{"compound": "SrIrIn2", "space_group": "Cmcm", "method": "r2SCAN meta-GGA", "mean linear thermal expansion at 300 K [ppm/K]": 13.5, "fully quasi harmonic thermal expansion at 300 K [ppm/K]": 14.5, "electrons part of thermal expansion [ppm/K]": 0.1, "mean Gruneisen parameter at 300 K": 1.35, "thermal pressure at 300 K [MPa/K]": 2.3, "zero point swelling [% of volume]": 0.31}